{"compound": "tetragonal CaGeTe2", "space_group": "P4/mmm, tetragonal", "method": "DFT-PBEsol", "bulk modulus [GPa]": 47}
{"compound": "B2 YbRu", "method": "DFT-r2SCAN", "bulk modulus [GPa]": 118}
{"compound": "Mg4Au3Ge", "space_group": "P4/mmm", "method": "DFT-r2SCAN", "bulk modulus [GPa]": 81}
{"compound": "trigonal CuZn2ScO4", "space_group": "P-3m1, trigonal", "method": "DFT-r2SCAN", "bulk modulus [GPa]": 150}
{"compound": "Al3GaS3Se3", "space_group": "R3", "method": "DFT-PBEsol", "bulk modulus [GPa]": 88}
{"compound": "orthorhombic KCuZrSe3", "space_group": "Cmcm, orthorhombic", "method": "DFT-r2SCAN", "bulk modulus [GPa]": 37}
{"compound": "triclinic copper(II) metavanadate", "space_group": "P-1, triclinic", "method": "DFT-r2SCAN", "bulk modulus [GPa]": 42}
{"compound": "trigonal CsSi21As3", "space_group": "P-31m, trigonal", "method": "DFT-r2SCAN", "bulk modulus [GPa]": 65}
{"compound": "monoclinic Pr2CuFeO6", "space_group": "P21/c, monoclinic", "method": "r2SCAN+U", "bulk modulus [GPa]": 168}
{"compound": "rhombohedral Hf3Te2Se", "space_group": "R32, rhombohedral", "method": "DFT-PBEsol", "bulk modulus [GPa]": 118}
{"compound": "CsCl-type HfCo", "method": "DFT-r2SCAN", "bulk modulus [GPa]": 151}
{"compound": "tetragonal Sr2Ag5Ga3", "space_group": "P-4m2, tetragonal", "method": "DFT-r2SCAN", "bulk modulus [GPa]": 61}
{"compound": "tetragonal ordered Cs0.5Rb0.5BrF", "space_group": "I4mm, tetragonal", "method": "DFT-HSE06", "bulk modulus [GPa]": 17}
{"compound": "SrCaU2O8", "space_group": "R-3m", "method": "DFT-r2SCAN", "bulk modulus [GPa]": 150}
{"compound": "Sr2YScAg2S2Se4", "space_group": "C2/m", "method": "DFT-r2SCAN", "bulk modulus [GPa]": 55}
{"compound": "cubic TaRhCu4", "space_group": "F-43m, cubic", "method": "DFT-r2SCAN", "bulk modulus [GPa]": 217}